Computed values

Within r²SCAN+U, at the ground state's structure, Rb2GdLuO4 (rubidium gadolinium lutetium oxide) (No. 10) is found to have an estimated E_C − E_5d(Ce³⁺) of 0.04 eV.
Within PBEsol, at the ground state's structure, monoclinic Gd2SiO5 is found to have an estimated E_C − E_5d(Ce³⁺) of 0.67 eV.